{"formula": "cubic Cr2Co", "sg": "#227", "xc": "PET-OMat-S (machine-learned potential)", "formation energy per atom [eV atom⁻¹]": 0.28}
{"formula": "hexagonal LaScCu4", "sg": "#191", "xc": "r²SCAN+rVV10", "formation energy per atom [eV atom⁻¹]": -0.20}
{"formula": "InGaS3", "sg": "Pnnm", "xc": "r²SCAN+rVV10", "formation energy per atom [eV atom⁻¹]": -0.80}
{"formula": "tetragonal ordered NaSr0.5Ca0.5Sb", "sg": "#115", "case": "1:1 superlattice", "xc": "r²SCAN+D3(BJ)", "formation energy per atom [eV atom⁻¹]": -0.96}
{"formula": "FeGaSi", "sg": "F-43m", "xc": "rSCAN", "remark": "doubtful: a missing or small moment may come from starting with too little spin, or none", "formation energy per atom [eV atom⁻¹]": 0.13}
{"formula": "trigonal ordered Cd0.25Hg0.75S0.625Te0.375", "sg": "#156", "xc": "GGA-PBEsol", "formation energy per atom [eV atom⁻¹]": -0.21}
{"formula": "cubic U4FeGa12", "sg": "#229", "xc": "r²SCAN", "formation energy per atom [eV atom⁻¹]": -0.39}
{"formula": "monoclinic ordered Ga0.75Al0.25P0.75As0.25", "sg": "#6", "xc": "LDA", "formation energy per atom [eV atom⁻¹]": -0.41}
{"formula": "orthorhombic Pd3Ag4Au", "sg": "#71", "xc": "r²SCAN", "formation energy per atom [eV atom⁻¹]": -0.05}
{"formula": "tetragonal MgTi2O4", "sg": "#88", "xc": "r²SCAN+U", "formation energy per atom [eV atom⁻¹]": -3.13}
{"formula": "monoclinic Zr2Nb2C3", "sg": "#12", "xc": "SCAN", "remark": "doubtful: it includes the strain energy of another functional's geometry", "formation energy per atom [eV atom⁻¹]": -0.88}
{"formula": "rhombohedral Ti4CN3", "sg": "#166", "xc": "r²SCAN", "formation energy per atom [eV atom⁻¹]": -1.72}
{"formula": "orthorhombic CaLaFe2O6", "sg": "#31", "xc": "r²SCAN+U", "formation energy per atom [eV atom⁻¹]": -2.53}
{"formula": "K2O2", "sg": "Cmce", "xc": "PBE+D3", "formation energy per atom [eV atom⁻¹]": -1.16, "measured": "formation enthalpy = -494.1 kJ/mol (298.15 K)"}
{"formula": "monoclinic Ca2Co2CP2", "sg": "#12", "xc": "r²SCAN", "formation energy per atom [eV atom⁻¹]": -0.68}
{"formula": "orthorhombic LaFeGa2", "sg": "#63", "xc": "r²SCAN", "formation energy per atom [eV atom⁻¹]": -0.37}
{"formula": "K2AgAuO4", "sg": "Amm2", "xc": "r²SCAN", "formation energy per atom [eV atom⁻¹]": -0.84}
{"formula": "rhombohedral Ni5Ti3O12", "sg": "#146", "xc": "r²SCANh", "formation energy per atom [eV atom⁻¹]": -2.24}
{"formula": "monoclinic CaLaMnNbO6", "sg": "#7", "xc": "r²SCAN+U", "formation energy per atom [eV atom⁻¹]": -3.15}
{"formula": "orthorhombic hafnium germanate", "sg": "#31", "xc": "GGA-PBEsol", "remark": "doubtful: two programs disagree under PBEsol", "formation energy per atom [eV atom⁻¹]": -2.57}
{"formula": "cubic CaLa3Ru", "sg": "#221", "xc": "r²SCAN", "formation energy per atom [eV atom⁻¹]": -0.18}
{"formula": "Fe2PtNi3", "sg": "P4/mmm", "xc": "GGA-PBEsol", "formation energy per atom [eV atom⁻¹]": -0.03}
{"formula": "tetragonal Au2In", "sg": "#139", "xc": "PET-OMAD-S (machine-learned potential)", "formation energy per atom [eV atom⁻¹]": -0.14}
{"formula": "BaRhAu2", "sg": "R-3m", "xc": "r²SCAN+SOC", "formation energy per atom [eV atom⁻¹]": -0.41}